First-principles data

When tetragonal AlW$_2$ (P4$_2$/mnm, no. 136) is calculated with r²SCAN, the total magnetic moment per atom is 0.00 μ_B/atom.
When monoclinic Y$_4$Sb$_2$AsTe (P2/m, no. 10) is calculated with r2SCAN+rVV10, the average volume per atom is 28.1 Å³ per atom.
When a Se atom occupying a P lattice site in rhombohedral La$_8$As$_3$P$_3$N (R$\bar{3}$m, no. 166) (1 in 6) is calculated with HSE06, the ΔE$_{sub}$ is -1.03 eV.
We ran r2SCAN+rVV10 on the (10$\bar{1}$7) face of rhombohedral Sb$_2$SiS$_4$ (R$\bar{3}$m, no. 166) (remark: perhaps lowered by a distortion) and found that its surface formation energy is 0.18 J/m².
We ran r²SCAN on orthorhombic GaAgCu$_2$ (Pmmn, no. 59) and found that its ΔE$_f$ is 0.00 eV per atom.
We ran AM05 on PtIrNi2Al4 (Pmm2) and found that its ΔE$_f$ is -0.80 eV per atom.
We ran GGA-PBEsol on rhombohedral CuNiIrBa (R3m, no. 160) (+1.6% biaxial strain in the (0001) plane, other dimensions held) and found that its lowest zone-center optical phonon frequency (negative if imaginary) is 45.12 cm^-1.
When BaCa2MoN4 (Pmn21) is calculated with r2SCAN + SOC, the SOC-induced valence-band spin splitting is 0.00 meV, the k-linear spin-splitting coefficient of the valence band is 0.12 eV Å and the magnitude of the conduction-band spin splitting is 0.00 meV.